Calculated properties

r2SCAN meta-GGA run on PtIn8O8 in Fm-3m finished: entropy of lattice vibrations at 50 K = 41 J/(mol K), entropy of lattice vibrations at 100 K = 133 J/(mol K), entropy of lattice vibrations at 200 K = 303 J/(mol K), entropy of lattice vibrations at 298 K = 435 J/(mol K), entropy of lattice vibrations at 600 K = 706 J/(mol K), entropy of lattice vibrations at 1000 K = 915 J/(mol K)
r2SCAN meta-GGA run on pure-silica chabazite (SiO2) finished: entropy of lattice vibrations at 50 K = 4.5 J/(mol K), entropy of lattice vibrations at 100 K = 12.6 J/(mol K), entropy of lattice vibrations at 200 K = 29.4 J/(mol K), entropy of lattice vibrations at 298 K = 45.0 J/(mol K), entropy of lattice vibrations at 600 K = 82.5 J/(mol K), entropy of lattice vibrations at 1000 K = 116.1 J/(mol K); vs expt.: SiO2 (α): standard entropy = 41.8 J/(mol K) (298.15 K)
r2SCAN meta-GGA run on Cr4AlAuS8 in F-43m finished: entropy of lattice vibrations at 50 K = 29 J/(mol K), entropy of lattice vibrations at 100 K = 92 J/(mol K), entropy of lattice vibrations at 200 K = 237 J/(mol K), entropy of lattice vibrations at 298 K = 350 J/(mol K), entropy of lattice vibrations at 600 K = 577 J/(mol K), entropy of lattice vibrations at 1000 K = 750 J/(mol K)
r2SCAN+rVV10 run on HgAl2Te4 in I-4 finished: entropy of lattice vibrations at 50 K = 59.5 J/(mol K), entropy of lattice vibrations at 100 K = 128.8 J/(mol K), entropy of lattice vibrations at 200 K = 224.7 J/(mol K), entropy of lattice vibrations at 298 K = 289.1 J/(mol K), entropy of lattice vibrations at 600 K = 406.7 J/(mol K), entropy of lattice vibrations at 1000 K = 494.9 J/(mol K)
r2SCAN meta-GGA run on Ti2CN in R-3m finished: entropy of lattice vibrations at 50 K = 0.8 J/(mol K), entropy of lattice vibrations at 100 K = 7.2 J/(mol K), entropy of lattice vibrations at 200 K = 30.4 J/(mol K), entropy of lattice vibrations at 298 K = 54.8 J/(mol K), entropy of lattice vibrations at 600 K = 112.0 J/(mol K), entropy of lattice vibrations at 1000 K = 160.0 J/(mol K)
r2SCAN meta-GGA run on ZnMg3O4 in Cmmm finished: entropy of lattice vibrations at 50 K = 2.4 J/(mol K), entropy of lattice vibrations at 100 K = 18.4 J/(mol K), entropy of lattice vibrations at 200 K = 72.0 J/(mol K), entropy of lattice vibrations at 298 K = 126.4 J/(mol K), entropy of lattice vibrations at 600 K = 246.4 J/(mol K), entropy of lattice vibrations at 1000 K = 344.0 J/(mol K)
r2SCAN meta-GGA run on MoCu2O5 in C2/m finished: entropy of lattice vibrations at 50 K = 18.4 J/(mol K), entropy of lattice vibrations at 100 K = 55.2 J/(mol K), entropy of lattice vibrations at 200 K = 124.8 J/(mol K), entropy of lattice vibrations at 298 K = 180.8 J/(mol K), entropy of lattice vibrations at 600 K = 300.0 J/(mol K), entropy of lattice vibrations at 1000 K = 396.8 J/(mol K)
r2SCAN meta-GGA run on GaSi3C3N in Pm finished: entropy of lattice vibrations at 50 K = 1.6 J/(mol K), entropy of lattice vibrations at 100 K = 10.4 J/(mol K), entropy of lattice vibrations at 200 K = 43.2 J/(mol K), entropy of lattice vibrations at 298 K = 80.0 J/(mol K), entropy of lattice vibrations at 600 K = 181.6 J/(mol K), entropy of lattice vibrations at 1000 K = 272.8 J/(mol K)
r2SCAN meta-GGA run on IrGaInO6 in P-31c finished: entropy of lattice vibrations at 50 K = 9.9 J/(mol K), entropy of lattice vibrations at 100 K = 38.7 J/(mol K), entropy of lattice vibrations at 200 K = 104.4 J/(mol K), entropy of lattice vibrations at 298 K = 163.8 J/(mol K), entropy of lattice vibrations at 600 K = 297.0 J/(mol K), entropy of lattice vibrations at 1000 K = 405.9 J/(mol K)
r2SCAN+rVV10 run on LaPS4 in I41/acd finished: entropy of lattice vibrations at 50 K = 19.2 J/(mol K), entropy of lattice vibrations at 100 K = 56.4 J/(mol K), entropy of lattice vibrations at 200 K = 121.2 J/(mol K), entropy of lattice vibrations at 298 K = 169.8 J/(mol K), entropy of lattice vibrations at 600 K = 265.8 J/(mol K), entropy of lattice vibrations at 1000 K = 340.2 J/(mol K)
r2SCAN+rVV10 run on FeBa2S3 in Pnma finished: entropy of lattice vibrations at 50 K = 25.2 J/(mol K), entropy of lattice vibrations at 100 K = 75.6 J/(mol K), entropy of lattice vibrations at 200 K = 156.0 J/(mol K), entropy of lattice vibrations at 298 K = 210.6 J/(mol K), entropy of lattice vibrations at 600 K = 311.4 J/(mol K), entropy of lattice vibrations at 1000 K = 387.0 J/(mol K)
r2SCAN meta-GGA run on Cr2AgS4 in Fd-3m finished: entropy of lattice vibrations at 50 K = 17.5 J/(mol K), entropy of lattice vibrations at 100 K = 56.7 J/(mol K), entropy of lattice vibrations at 200 K = 136.5 J/(mol K), entropy of lattice vibrations at 298 K = 196.0 J/(mol K), entropy of lattice vibrations at 600 K = 311.5 J/(mol K), entropy of lattice vibrations at 1000 K = 399.0 J/(mol K)
r2SCAN+rVV10 run on GaZn2AgTe4 in I-42m finished: entropy of lattice vibrations at 50 K = 61.6 J/(mol K), entropy of lattice vibrations at 100 K = 145.6 J/(mol K), entropy of lattice vibrations at 200 K = 264.0 J/(mol K), entropy of lattice vibrations at 298 K = 339.2 J/(mol K), entropy of lattice vibrations at 600 K = 476.0 J/(mol K), entropy of lattice vibrations at 1000 K = 577.6 J/(mol K)
r2SCAN meta-GGA run on ZnHg2S3 in Cmc2_1 finished: entropy of lattice vibrations at 50 K = 53.4 J/(mol K), entropy of lattice vibrations at 100 K = 104.4 J/(mol K), entropy of lattice vibrations at 200 K = 181.8 J/(mol K), entropy of lattice vibrations at 298 K = 235.8 J/(mol K), entropy of lattice vibrations at 600 K = 336.0 J/(mol K), entropy of lattice vibrations at 1000 K = 411.6 J/(mol K)
r2SCAN+U run on RhFe3Zn2O8 in R-3m finished: entropy of lattice vibrations at 50 K = 11 J/(mol K), entropy of lattice vibrations at 100 K = 53 J/(mol K), entropy of lattice vibrations at 200 K = 157 J/(mol K), entropy of lattice vibrations at 298 K = 252 J/(mol K), entropy of lattice vibrations at 600 K = 463 J/(mol K), entropy of lattice vibrations at 1000 K = 633 J/(mol K)
r2SCAN+rVV10 run on InMg2CuSe4 in Cm finished: entropy of lattice vibrations at 50 K = 46.4 J/(mol K), entropy of lattice vibrations at 100 K = 114.4 J/(mol K), entropy of lattice vibrations at 200 K = 220.8 J/(mol K), entropy of lattice vibrations at 298 K = 292.8 J/(mol K), entropy of lattice vibrations at 600 K = 427.2 J/(mol K), entropy of lattice vibrations at 1000 K = 528.0 J/(mol K)